Calculated properties

Task: estimate the r2SCAN meta-GGA result for Pt4Ca3As4 (No. 47).
Answer: Fermi-level DOS including spin-orbit effects 0.48 per eV per atom